{"compound": "YTiSbO6", "space_group": "No. 149", "method": "r2SCAN with the gap of HSE06, with independent particles", "532 nm k value of the film": 0.00, "film refractive index at 532 nm": 2.05}